Simulation summary

r2SCAN gives Ni5Si3 in I4cm a distance to the convex hull of 53 meV per atom, a cohesive energy of 5.12 eV per atom, a density of states at the Fermi level of 0.28 per eV per atom, a Sommerfeld constant without mass enhancement of 5.28 mJ/(mol K²) and a D_calc of 6.93 g/cm³.
r2SCAN predicts that VPt5Ge in No. 123 has a distance to the convex hull of 0.0 meV per atom, a cohesive energy of 5.80 eV per atom, a density of states at the Fermi level of 0.28 per eV per atom, a Sommerfeld constant without mass enhancement of 4.55 mJ/(mol K²), a D_calc of 16.75 g/cm³ and a formation energy with SOC of -0.488 eV per atom.
r²SCAN+rVV10 gives Sr2CuGa in No. 160 a distance to the convex hull of 22 meV per atom, a cohesive energy of 3.02 eV per atom, a density of states at the Fermi level of 0.57 per eV per atom, a Sommerfeld constant without mass enhancement of 5.40 mJ/(mol K²) and a D_calc of 3.92 g/cm³.
r2SCAN predicts that Ta3V8Ir in R3m has a distance to the convex hull of 86 meV per atom, a cohesive energy of 5.89 eV per atom, a density of states at the Fermi level of 0.70 per eV per atom, a Sommerfeld constant without mass enhancement of 19.8 mJ/(mol K²), a D_calc of 10.9 g/cm³ and a formation energy with SOC of -0.200 eV per atom.
r2SCAN gives Sr2YAg2 in No. 127 a distance to the convex hull of 93 meV per atom, a cohesive energy of 2.84 eV per atom, a density of states at the Fermi level of 0.67 per eV per atom, a Sommerfeld constant without mass enhancement of 7.85 mJ/(mol K²) and a D_calc of 5.07 g/cm³.
r2SCAN predicts that Sr2CuTiS5 in Cmc21 has a distance to the convex hull of 67 meV per atom, a cohesive energy of 4.59 eV per atom, a density of states at the Fermi level of 0.41 per eV per atom, a Sommerfeld constant without mass enhancement of 8.64 mJ/(mol K²) and a D_calc of 3.84 g/cm³.
r2SCAN predicts that La2Ni3As in No. 69 has a distance to the convex hull of 145 meV per atom, a cohesive energy of 4.76 eV per atom, a density of states at the Fermi level of 0.52 per eV per atom, a Sommerfeld constant without mass enhancement of 7.32 mJ/(mol K²) and a D_calc of 7.32 g/cm³.
r2SCAN predicts that Sr4Ru3O10 in Cmce has a distance to the convex hull of 0.0 meV per atom, a cohesive energy of 5.38 eV per atom, a density of states at the Fermi level of 0.16 per eV per atom, a Sommerfeld constant without mass enhancement of 6.5 mJ/(mol K²) and a D_calc of 6.20 g/cm³.
r2SCAN gives Tm5Mg24 in I-43m a distance to the convex hull of 0.0 meV per atom, a density of states at the Fermi level of 0.60 per eV per atom, a Sommerfeld constant without mass enhancement of 40.9 mJ/(mol K²) and a D_calc of 3.40 g/cm³.
r2SCAN predicts that LaMg3Co in P21/m has a distance to the convex hull of 139 meV per atom, a cohesive energy of 2.74 eV per atom, a density of states at the Fermi level of 0.49 per eV per atom, a Sommerfeld constant without mass enhancement of 5.80 mJ/(mol K²) and a D_calc of 4.01 g/cm³.
r2SCAN gives InGa2Sn in No. 63 a distance to the convex hull of 113 meV per atom, a cohesive energy of 2.72 eV per atom, a density of states at the Fermi level of 0.40 per eV per atom, a Sommerfeld constant without mass enhancement of 3.76 mJ/(mol K²), a D_calc of 6.73 g/cm³ and a formation energy with SOC of 0.114 eV per atom.
r2SCAN gives Ba12Au6Zn in No. 204 a distance to the convex hull of 49 meV per atom, a cohesive energy of 2.94 eV per atom, a density of states at the Fermi level of 0.92 per eV per atom, a Sommerfeld constant without mass enhancement of 41.2 mJ/(mol K²), a D_calc of 6.02 g/cm³ and a formation energy with SOC of -0.498 eV per atom.
r2SCAN gives Au2Ga3Al in No. 115 a distance to the convex hull of 4 meV per atom, a cohesive energy of 3.45 eV per atom, a density of states at the Fermi level of 0.30 per eV per atom, a Sommerfeld constant without mass enhancement of 4.20 mJ/(mol K²), a D_calc of 9.39 g/cm³ and a formation energy with SOC of -0.320 eV per atom.
r2SCAN predicts that SrPd2Zn in No. 166 has a distance to the convex hull of 0.0 meV per atom, a cohesive energy of 3.53 eV per atom, a density of states at the Fermi level of 0.30 per eV per atom, a Sommerfeld constant without mass enhancement of 2.84 mJ/(mol K²) and a D_calc of 7.90 g/cm³.
r²SCAN+U predicts that quadruple perovskite SrCu3Fe4O12 has a distance to the convex hull of 38 meV per atom, a density of states at the Fermi level of 0.21 per eV per atom, a Sommerfeld constant without mass enhancement of 9.8 mJ/(mol K²) and a D_calc of 5.71 g/cm³.
r2SCAN predicts that ScNi7 in No. 187 has a distance to the convex hull of 106 meV per atom, a cohesive energy of 4.67 eV per atom, a density of states at the Fermi level of 1.31 per eV per atom, a Sommerfeld constant without mass enhancement of 24.80 mJ/(mol K²) and a D_calc of 8.24 g/cm³.
r2SCAN predicts that LaAu3 in No. 59 has a distance to the convex hull of 36 meV per atom, a cohesive energy of 4.29 eV per atom, a density of states at the Fermi level of 0.28 per eV per atom, a Sommerfeld constant without mass enhancement of 2.64 mJ/(mol K²), a D_calc of 13.45 g/cm³ and a formation energy with SOC of -0.724 eV per atom.
r2SCAN gives Y4Rh7Sb6 in No. 229 a distance to the convex hull of 0.0 meV per atom, a cohesive energy of 5.07 eV per atom, a density of states at the Fermi level of 0.47 per eV per atom, a Sommerfeld constant without mass enhancement of 18.7 mJ/(mol K²), a D_calc of 8.97 g/cm³ and a formation energy with SOC of -0.954 eV per atom.
r²SCAN+rVV10 predicts that Tl2AgU2Se6 in C2/m has a distance to the convex hull of 49 meV per atom, a cohesive energy of 4.26 eV per atom, a density of states at the Fermi level of 0.15 per eV per atom, a Sommerfeld constant without mass enhancement of 4.0 mJ/(mol K²), a D_calc of 7.36 g/cm³ and a formation energy with SOC of -0.969 eV per atom.
r2SCAN predicts that Zr4SnC2P in No. 187 has a distance to the convex hull of 33 meV per atom, a cohesive energy of 6.65 eV per atom, a density of states at the Fermi level of 0.26 per eV per atom, a Sommerfeld constant without mass enhancement of 4.96 mJ/(mol K²), a D_calc of 6.58 g/cm³ and a formation energy with SOC of -1.070 eV per atom.
r²SCAN+rVV10 predicts that UNCl (uranium nitride chloride) in No. 12 has a distance to the convex hull of 41 meV per atom, a cohesive energy of 6.07 eV per atom, a density of states at the Fermi level of 0.76 per eV per atom, a Sommerfeld constant without mass enhancement of 5.40 mJ/(mol K²), a D_calc of 8.00 g/cm³ and a formation energy with SOC of -2.056 eV per atom.
r2SCAN gives IrSn in No. 191 a distance to the convex hull of 78 meV per atom, a cohesive energy of 5.37 eV per atom, a density of states at the Fermi level of 0.26 per eV per atom, a Sommerfeld constant without mass enhancement of 1.24 mJ/(mol K²), a D_calc of 13.04 g/cm³ and a formation energy with SOC of -0.138 eV per atom.
r2SCAN predicts that Zr2NbC3 in No. 62 has a distance to the convex hull of 14 meV per atom, a cohesive energy of 7.66 eV per atom, a density of states at the Fermi level of 0.25 per eV per atom, a Sommerfeld constant without mass enhancement of 3.54 mJ/(mol K²) and a D_calc of 6.95 g/cm³.
r2SCAN predicts that DyCd in No. 221 has a distance to the convex hull of 0.0 meV per atom, a density of states at the Fermi level of 0.93 per eV per atom, a Sommerfeld constant without mass enhancement of 4.36 mJ/(mol K²) and a D_calc of 8.87 g/cm³.
r2SCAN predicts that Ca3Cu2Zn2Sb4 in No. 164 has a distance to the convex hull of 0.0 meV per atom, a cohesive energy of 3.16 eV per atom, a density of states at the Fermi level of 0.014 per eV per atom, a Sommerfeld constant without mass enhancement of 0.3 mJ/(mol K²), a D_calc of 5.37 g/cm³ and a formation energy with SOC of -0.690 eV per atom.
r2SCAN gives Ba2RhSbO6 in No. 225 a distance to the convex hull of 31 meV per atom, a cohesive energy of 4.99 eV per atom, a density of states at the Fermi level of 0.19 per eV per atom, a Sommerfeld constant without mass enhancement of 4.4 mJ/(mol K²), a D_calc of 7.36 g/cm³ and a formation energy with SOC of -2.076 eV per atom.
r2SCAN predicts that Yb2InGe2 in No. 127 has a distance to the convex hull of 0.0 meV per atom, a cohesive energy of 3.56 eV per atom, a density of states at the Fermi level of 0.88 per eV per atom, a Sommerfeld constant without mass enhancement of 10.35 mJ/(mol K²), a D_calc of 8.90 g/cm³ and a formation energy with SOC of -0.735 eV per atom.
r²SCAN+rVV10 predicts that AuSn3As in No. 12 has a distance to the convex hull of 66 meV per atom, a cohesive energy of 3.49 eV per atom, a density of states at the Fermi level of 0.37 per eV per atom, a Sommerfeld constant without mass enhancement of 4.40 mJ/(mol K²), a D_calc of 7.53 g/cm³ and a formation energy with SOC of -0.048 eV per atom.
r2SCAN gives Li3Ir2Ga3 in No. 160 a distance to the convex hull of 0.0 meV per atom, a cohesive energy of 3.97 eV per atom, a density of states at the Fermi level of 0.30 per eV per atom, a Sommerfeld constant without mass enhancement of 5.60 mJ/(mol K²), a D_calc of 9.45 g/cm³ and a formation energy with SOC of -0.522 eV per atom.
r2SCAN gives MnPt12In3 in No. 123 a distance to the convex hull of 6 meV per atom, a cohesive energy of 5.36 eV per atom, a density of states at the Fermi level of 0.86 per eV per atom, a Sommerfeld constant without mass enhancement of 32.3 mJ/(mol K²), a D_calc of 17.92 g/cm³ and a formation energy with SOC of -0.416 eV per atom.
r2SCAN predicts that Hf5FeSb3 in No. 189 has a distance to the convex hull of 41 meV per atom, a cohesive energy of 5.38 eV per atom, a density of states at the Fermi level of 0.53 per eV per atom, a Sommerfeld constant without mass enhancement of 11.16 mJ/(mol K²), a D_calc of 12.01 g/cm³ and a formation energy with SOC of -0.479 eV per atom.
r2SCAN gives Ce2PaO6 in No. 164 a distance to the convex hull of 0.0 meV per atom, a cohesive energy of 7.40 eV per atom, a density of states at the Fermi level of 0.61 per eV per atom, a Sommerfeld constant without mass enhancement of 12.87 mJ/(mol K²), a D_calc of 8.18 g/cm³ and a formation energy with SOC of -3.925 eV per atom.